Calculated properties

With r²SCAN, we obtain for Ir-193 Mossbauer data on orthorhombic Ir2O7Sr2 [Imma, orthorhombic] a mean isomer shift δ with respect to metallic iridium of -0.19 mm/s.
With r²SCAN, we obtain for the 193Ir Mössbauer spectrum of Ti2Ir2PdCuAl2 [P-4m2] a mean isomer shift δ with respect to metallic iridium of 1.28 mm/s.